Calculations on LaCu2Ge2 [I4/mmm] with HSE yield a lowest zone-center optical phonon frequency (negative if imaginary) of 64.10 cm-1.
With HSE06+D3(BJ), we obtain for C4H9N7 [P21/m] (pressurized to 4 GPa) a calculated band gap of 6.17 eV.
Calculations on LiInSn2Cl6 [R3] with r2SCAN+rVV10 yield a formation energy relative to the convex hull of 88 meV per atom, a cohesive energy of 3.19 eV atom⁻¹, a D_calc of 3.35 g/cc and a ΔEf with SOC of -1.280 eV atom⁻¹.
Calculations on PtS2/HgI2 bilayer with r2SCAN+rVV10 with HSE06 band edges (remark: this method failed a lab check: barrier for holes) yield a VBO (HgI2 relative to PtS2) of 0.424 eV.
Calculations on Ti vacancy in ScTiSbO6 [P-31c] (in the growth that favours it most) with r2SCAN with HSE06 band edges yield a defect formation energy ΔHD,q (q = -4, EF = EV) of 14.16 eV.
Calculations on 2H-AgGaO2 [P63/mmc] with r²SCAN yield a F_vib(50 K) of 60 meV per atom, a F_vib(100 K) of 58 meV per atom, a F_vib(200 K) of 47 meV per atom, a F_vib(298 K) of 28 meV per atom, a F_vib(600 K) of -67 meV per atom and a F_vib(1000 K) of -248 meV per atom.
Calculations on Bi2CoO6 [Pnnm] with HSE yield a calculated band gap with SOC of 0.00 eV.
Calculations on Ca2Rh2Tl3 [C2/m] with r²SCAN yield an energy width ΔE of the hyperbolic window of 0.00 eV and an average imaginary part of the interband relative permittivity (800–2500 nm) of 36.
With HSEsol, we obtain for chalcopyrite copper aluminum disulfide a calculated min. direct gap of 3.07 eV, a D_calc of 3.54 g/cc and a decomposition energy ΔEd (compound minus competing phases) of -78 meV per atom. In experiments on it, the band gap is 3.58 eV (single crystal, A exciton series limit, low temperature, exciton reflectivity) and the density is 3.47 g/cm³ (chalcopyrite).
Calculations on a Pb substitutional on Ge (site 3 of 3) in calcium metagermanate wollastonite [P-1] (1/6 substitution) with HSE yield an energy of substitution of 3.91 eV.
With PBE0, we obtain for a complex of the H interstitial and a Sr substitutional on Hf in hafnium oxide [Pca21] (remark: the host may rearrange around Sr_Hf–H_i(+1)) a binding energy (> 0 is attractive) for (Sr(Hf)–H(i)) (q = +1) from Sr(Hf) (q = 0) + H(i) (q = +1) of 0.24 eV.
Calculations on BaCoTe2O8 [C2/m] with MACE-MPA-0 (machine-learned potential) yield a mean atomic volume of 17.4 A^3/atom.